| formula | theory | minimum interfacial distance [Å] |
|---|---|---|
| silicon disulfide (010) grown on copper niobium sulfide (100) | r²SCAN+rVV10 | 2.35 |